According to r2SCAN+rVV10, a-Si0.76Zr0.24O1.33N0.44 (remark: a learned potential made the glass; this method failed its lab check; its conductivities tend to be low) has a harmonic (Allen-Feldman) thermal conductivity at 600 K of 1.00 W/(m·K).

At the r2SCAN+rVV10 level, a-Si65N30O5 (2.504 g/cc) (remark: a learned potential made the glass; this method failed its lab check; its conductivities tend to be low) shows a harmonic (Allen-Feldman) thermal conductivity at 100 K of 0.418 W/(m·K), a harmonic (Allen-Feldman) thermal conductivity at 150 K of 0.601 W/(m·K), a harmonic (Allen-Feldman) thermal conductivity at 200 K of 0.718 W/(m·K), a harmonic (Allen-Feldman) thermal conductivity at 250 K of 0.794 W/(m·K), a harmonic (Allen-Feldman) thermal conductivity at 400 K of 0.906 W/(m·K) and a harmonic (Allen-Feldman) thermal conductivity at 500 K of 0.939 W/(m·K).

According to r2SCAN+rVV10, a-Ta2O5-SiO2-Al2O3-TiO2 (28.4 mol% SiO2, 22.4 mol% TiO2 and 11.2 mol% Al2O3, balance Ta2O5) (remark: a learned potential made the glass; this method failed its lab check; its conductivities tend to be low) has a harmonic (Allen-Feldman) thermal conductivity at 600 K of 0.852 W/(m·K).

According to r2SCAN+rVV10, a-Te58Sb24As10Se8 (remark: a learned potential made the glass; this method failed its lab check; its conductivities tend to be low) has a harmonic (Allen-Feldman) thermal conductivity at 600 K of 0.148 W/(m·K).

According to r2SCAN+rVV10, a-Al0.54Y0.32Sr0.14O1.19N0.16 (remark: a learned potential made the glass; this method failed its lab check; its conductivities tend to be low) has a harmonic (Allen-Feldman) thermal conductivity at 600 K of 1.02 W/(m·K).

At the r2SCAN+rVV10 level, amorphous Hf91Sc9 oxynitride with 7% N (remark: a learned potential made the glass; this method failed its lab check; its conductivities tend to be low) shows a harmonic (Allen-Feldman) thermal conductivity at 100 K of 0.400 W/(m·K), a harmonic (Allen-Feldman) thermal conductivity at 150 K of 0.557 W/(m·K), a harmonic (Allen-Feldman) thermal conductivity at 200 K of 0.678 W/(m·K), a harmonic (Allen-Feldman) thermal conductivity at 250 K of 0.767 W/(m·K), a harmonic (Allen-Feldman) thermal conductivity at 400 K of 0.912 W/(m·K) and a harmonic (Allen-Feldman) thermal conductivity at 500 K of 0.956 W/(m·K).

According to r2SCAN+rVV10, amorphous Sn14As5Se72Te9 (remark: a learned potential made the glass; this method failed its lab check; its conductivities tend to be low) has a harmonic (Allen-Feldman) thermal conductivity at 600 K of 0.135 W/(m·K).

At the r2SCAN+rVV10 level, a-HfO2-ZrO2-Al2O3 (37 mol% ZrO2 and 15.6 mol% Al2O3, balance HfO2) (remark: a learned potential made the glass; this method failed its lab check; its conductivities tend to be low) shows a harmonic (Allen-Feldman) thermal conductivity at 100 K of 0.412 W/(m·K), a harmonic (Allen-Feldman) thermal conductivity at 150 K of 0.596 W/(m·K), a harmonic (Allen-Feldman) thermal conductivity at 200 K of 0.739 W/(m·K), a harmonic (Allen-Feldman) thermal conductivity at 250 K of 0.844 W/(m·K), a harmonic (Allen-Feldman) thermal conductivity at 400 K of 1.02 W/(m·K) and a harmonic (Allen-Feldman) thermal conductivity at 500 K of 1.07 W/(m·K).

At the r2SCAN+rVV10 level, a-Zn0.71Ga0.15In0.14O1.145 (remark: a learned potential made the glass; this method failed its lab check; its conductivities tend to be low) shows a harmonic (Allen-Feldman) thermal conductivity at 600 K of 0.841 W/(m·K).

At the r2SCAN+rVV10 level, amorphous As18Sb11Sn8Se63 (remark: a learned potential made the glass; this method failed its lab check; its conductivities tend to be low) shows a harmonic (Allen-Feldman) thermal conductivity at 600 K of 0.155 W/(m·K).

According to r2SCAN+rVV10, a-Ga2O3-ZnO-WO3 (36.1 mol% Ga2O3 and 19 mol% WO3, balance ZnO) (remark: a learned potential made the glass; this method failed its lab check; its conductivities tend to be low) has a harmonic (Allen-Feldman) thermal conductivity at 100 K of 0.421 W/(m·K), a harmonic (Allen-Feldman) thermal conductivity at 150 K of 0.544 W/(m·K), a harmonic (Allen-Feldman) thermal conductivity at 200 K of 0.623 W/(m·K), a harmonic (Allen-Feldman) thermal conductivity at 250 K of 0.677 W/(m·K), a harmonic (Allen-Feldman) thermal conductivity at 400 K of 0.763 W/(m·K) and a harmonic (Allen-Feldman) thermal conductivity at 500 K of 0.790 W/(m·K).

At the r2SCAN+rVV10 level, a-Ge47Te40In13 (remark: a learned potential made the glass; this method failed its lab check; its conductivities tend to be low) shows a harmonic (Allen-Feldman) thermal conductivity at 600 K of 0.174 W/(m·K).

According to r2SCAN+rVV10, a-Zr0.93Hf0.07O2 (remark: a learned potential made the glass; this method failed its lab check; its conductivities tend to be low) has a harmonic (Allen-Feldman) thermal conductivity at 100 K of 0.488 W/(m·K), a harmonic (Allen-Feldman) thermal conductivity at 150 K of 0.704 W/(m·K), a harmonic (Allen-Feldman) thermal conductivity at 200 K of 0.859 W/(m·K), a harmonic (Allen-Feldman) thermal conductivity at 250 K of 0.967 W/(m·K), a harmonic (Allen-Feldman) thermal conductivity at 400 K of 1.13 W/(m·K) and a harmonic (Allen-Feldman) thermal conductivity at 500 K of 1.18 W/(m·K).

According to r2SCAN+rVV10, a-C (3.079 g/cc) (remark: a learned potential made the glass; this method failed its lab check; its conductivities tend to be low) has a harmonic (Allen-Feldman) thermal conductivity at 100 K of 0.484 W/(m·K), a harmonic (Allen-Feldman) thermal conductivity at 150 K of 0.961 W/(m·K), a harmonic (Allen-Feldman) thermal conductivity at 200 K of 1.46 W/(m·K), a harmonic (Allen-Feldman) thermal conductivity at 250 K of 1.92 W/(m·K), a harmonic (Allen-Feldman) thermal conductivity at 400 K of 2.93 W/(m·K) and a harmonic (Allen-Feldman) thermal conductivity at 500 K of 3.34 W/(m·K).

According to r2SCAN+rVV10, a-Se30As29Sb22Te19 (remark: a learned potential made the glass; this method failed its lab check; its conductivities tend to be low) has a harmonic (Allen-Feldman) thermal conductivity at 100 K of 0.135 W/(m·K), a harmonic (Allen-Feldman) thermal conductivity at 150 K of 0.141 W/(m·K), a harmonic (Allen-Feldman) thermal conductivity at 200 K of 0.144 W/(m·K), a harmonic (Allen-Feldman) thermal conductivity at 250 K of 0.145 W/(m·K), a harmonic (Allen-Feldman) thermal conductivity at 400 K of 0.147 W/(m·K) and a harmonic (Allen-Feldman) thermal conductivity at 500 K of 0.147 W/(m·K).

According to r2SCAN+rVV10, amorphous As23Se61Te16 (remark: a learned potential made the glass; this method failed its lab check; its conductivities tend to be low) has a harmonic (Allen-Feldman) thermal conductivity at 600 K of 0.145 W/(m·K).